Computed values

According to PBEsol, ordered Al1.5Ga0.5Se3 [R3, no. 146] has a cell volume V (hexagonal axes) of 617.8 Å³ and a number of atoms in the cell of 30.

According to PET-OMAD-S (machine-learned potential), Y2O2Se [P-3m1] has a volume of the unit cell of 84.24 Å³ and a number of atoms in the cell of 5.

According to r2SCAN, MnRu2Li [Fm-3m] (remark: not the ground state; doubtful) has a cell volume V of 204.0 Å³ and a number of formula units Z of 4.

At the PBEsol level, CHf3N3Ti [Pmmm, no. 47] shows a unit cell volume (8 atoms) of 89.00 Å³.

According to PBEsol, NbSe6Ta2W [R3, no. 146] has a cell volume (hexagonal axes, Z = 3) of 591.7 Å³.

According to r2SCAN, Cs2HfW(CN)6 [Fm-3m] has a unit cell volume (Z = 4) of 1258 Å³.

According to r2SCAN, Ca2Cd3La [Cmmm, no. 65] has a unit cell volume of 345.4 Å³, a number of atoms in the cell of 12 and a volume per atom of 28.78 Å³.

According to PET-OMat-S (machine-learned potential), HgPbSeTe [Pmm2, no. 25] has a unit cell volume of 155.8 Å³ and a number of atoms in the cell of 4.

At the r2SCAN level, Ta2CuSnAs4 [I-42m] shows a cell volume V (16 atoms) of 394.4 Å³.

At the PET-OMat-S (machine-learned potential) level, BaRu2SSb2 [P4/mmm, no. 123] shows a unit cell volume (6 atoms) of 140.6 Å³ and a volume per atom of 23.44 Å³.

According to rev-vdW-DF2, BGaP2 [P-6m2, no. 187] has a unit cell volume of 81.75 Å³ and a number of formula units Z of 1.

According to r2SCANh, CdGe2Na2S6 [Cc, no. 9] has a volume of the unit cell (Z = 4) of 1069 Å³ and a volume per atom of 24.30 Å³.

At the PET-MAD-S 1.6 (machine-learned potential) level, ordered Ta0.75Nb0.25Ga [Cm, no. 8] shows a conventional cell volume (16 atoms) of 261.7 Å³ and a volume per atom of 16.36 Å³.

According to HSE06, IrPt2Ni [Pmmm] (remark: doubtful) has a unit-cell volume (Z = 1) of 57.63 Å³.

According to r2SCAN+D3(BJ), PtS2 [C2/m] has a volume of the unit cell of 229.2 Å³, a number of formula units Z of 4 and a volume per atom of 19.10 Å³.

According to r2SCAN+rVV10, La4Sb3Te [Pmmm, no. 47] has a conventional cell volume of 276.3 Å³ and a number of formula units Z of 1.